Calculated properties

RbGeH3 (rubidium germyl) (R3m) was studied in r²SCAN, static, by perturbation theory, where its static powder SHG coefficient equals 2.24 pm/V and its zero-frequency NLO coefficient d for co-polarized fields, maximized over direction equals 2.95 pm/V.